Calculated properties

Within r2SCAN+rVV10 shifted to the HSE06 gap, RbOsHBr6 in P1 is found to have a refractive index at long wavelengths of 2.12, an electronic permittivity of 4.48, a refractive index at 589 nm of 2.29, a birefringence at long wavelengths of 0.276, a birefringence at 589 nm of 0.566 and an onset of direct absorption at 1 per μm of 1.57 eV.
Within r2SCAN meta-GGA, MgPt4Zn2Ge in P4/mmm is found to have a colour CIELAB (L*) of 76, a colour CIELAB (a*) of 4, a colour CIELAB (b*) of 2 and a colour CIELAB (C*) of 4.
Within r2SCAN+rVV10, the (10-10) facet of trigonal Ge3TeSe2 in P3m1 (top layer half a plane of GeSe, then GeTe, from the bulk band edges) is found to have a surface ionization energy of 4.79 eV.
Within r2SCAN meta-GGA, hexagonal Ag2SnV3S6 in P-62m is found to have a mean Bader charge (Ag) of 0.17 e, a mean Bader charge (Sn) of 0.55 e, a mean Bader charge (V) of 1.43 e and a mean Bader charge (S) of -0.87 e.
monoclinic NaLiThS3 in P21/m was studied in r2SCAN with spin–orbit coupling, where its valence spin splitting equals 0.00 meV, its valence spin splitting coefficient α equals 0.00 eV Å, its conduction spin splitting equals 0.00 meV and its conduction spin splitting coefficient α equals 0.00 eV Å.
Within r2SCAN meta-GGA, rhombohedral YMg2Pt9 in R-3m is found to have a resistivity times mean free path along worst axis of 22.1 ×10⁻¹⁶ Ω m².
CdZnTe2(112) (P-4m2) [zincblende (110)]/LiO(10-12) (P63/mmc) was studied in r2SCAN+rVV10 with HSE06 band edges, where its valence offset (film less substrate) equals 1.59 eV and its conduction offset (film less substrate) equals -1.24 eV.
The (010) facet of monoclinic K5H3F2 in C2/m (slab thickness = 3.8 Å) was studied in MS1 (remark: doubtful: it includes the strain energy of another functional's geometry), where its surface energy equals 0.31 J/m2.
Within r2SCAN meta-GGA, Na2Rh in Fm-3m (at 2 GPa) (remark: doubtful: the run may have ended in a false, metastable or unconverged electronic or spin state) is found to have a lattice constant a of 6.537 Å, a density of 3.539 g/cm³, a mean distance to the nearest neighbour of 2.831 Å, a shortest distance from Na to its first shell of neighbours of 2.831 Å, a longest distance from Na to its first shell of neighbours of 2.831 Å and a change in volume of -15.18 %.
rhombohedral Hf6CSb in R-3 was studied in MACE-MPA-0 (machine-learned potential) (remark: without LO-TO splitting), where its highest zone-center phonon equals 448 cm-1.
Within r2SCAN+rVV10, amorphous Zr54La46 oxide (remark: a learned potential made the glass; this method failed its lab check; its conductivities tend to be low) is found to have a Allen-Feldman thermal conductivity (600 K) of 0.940 W/(m K).
Within r2SCAN meta-GGA, orthorhombic TaPd2 in Immm is found to have a mean phonon frequency (Ta) of 120 cm-1 and a mean phonon frequency (Pd) of 149 cm-1.